DFT results

| Compound | Space group | System | Functional | Electron mobility along the field by Monte Carlo [cm²/(V s)] |
|---|---|---|---|---|
| Ga2TeSe2 | Cc | bands: hse06, direction: fastest, kelvin: 300, field: 100, length: 50 | ensemble Monte Carlo (on r2SCAN's valleys corrected by HSE06) | 910 |